Simulation summary

| compound | space group | method | result | observed |
|---|---|---|---|---|
| Ag$_4$Sc$_2$Si$_4$Y | Immm, No. 71 | r²SCAN | electric field gradient (EFG) V$_{zz}$ at silver nuclei -3.00 ×10²¹ V/m²; η of the EFG at Ag 0.18 | - |
| InO$_6$RuSr$_2$ | Fm-3m, No. 225 | r²SCAN | energy above the hull (EAH) 34 meV per atom; cohesive energy 5.12 eV per atom; ρ 6.15 g/cm^3 | - |
| ScSi2 | Cmcm | r²SCAN | ΔE$_f$ -0.51 eV per atom | - |
| AlAs$_2$In$_2$P | P3m1, No. 156 | sX-LDA | calculated energy band gap 0.87 eV | - |
| BiBr$_6$Li$_2$Na | R3, No. 146 | HSE06+BSE | E$_B$ of the lowest-lying direct exciton 0.849 eV; energy of the first bright exciton 3.576 eV; index of refraction at 589 nm (excitons included) 2.286 | - |
| dichromium trisulfide (Cr$_2$S$_3$) | P2$_1$/m, No. 11 | HSE06 | calculated energy band gap 1.65 eV | Cr2S3 (phase not stated): band gap 0.9 eV |
| NiPt$_2$Ru | Pmmm, No. 47 | r²SCAN | bulk modulus 240 GPa | - |
| BeCd$_3$S$_4$ | Pmn2$_1$, No. 31 | Meep, on r²SCAN+rVV10 with the gap of HSE06 | efficiency η of a metalens zone (λ = 633 nm) 50.4 % | - |